{"formula": "Mg2Ir5InB2", "sg": "P4/mbm", "xc": "r²SCAN", "zz component of the Mg electric-field-gradient tensor in its principal axis system [×10²¹ V/m²]": -0.23, "EFG asymmetry (Mg)": 0.74, "abs(C_Q) for Mg [MHz]": 1.13, "highest ν_NQR(Mg) [MHz]": 0.312, "zz component of the In electric-field-gradient tensor in its principal axis system [×10²¹ V/m²]": 6.31, "EFG asymmetry (In)": 0.00}